## Ba2SbBr (P4/mmm, tetragonal)
DFT-r2SCAN results
enthalpy of formation: -1.8 eV/atom

## YxCa1−xPtGe2 (x = 0.5) (Immm, orthorhombic), random alloy
DFT-r2SCAN results
enthalpy of formation: -0.9 eV/atom

## BaSI (Immm, orthorhombic)
PET-MAD-S 1.6 (machine-learned potential) results
enthalpy of formation: -2.0 eV/atom

## NaYRuH6 (F-43m, cubic)
DFT-PBEsol results
enthalpy of formation: -0.6 eV/atom

## Ge2ZnO2Cl2 (C2/m, monoclinic)
SevenNet-l3i5 (machine-learned potential) results
remark: doubtful: it includes the strain energy of another functional's geometry
enthalpy of formation: -1.1 eV/atom

## V2NbCN2 (Imm2, orthorhombic)
DFT-HSE06 results
enthalpy of formation: -0.8 eV/atom

## HfTi2SbN2 (P6_3/mmc, hexagonal)
DFT-r2SCAN results
enthalpy of formation: -1.4 eV/atom

## Ni5SiTe2 (I4/mmm, tetragonal)
r2SCAN+rVV10 results
enthalpy of formation: -0.3 eV/atom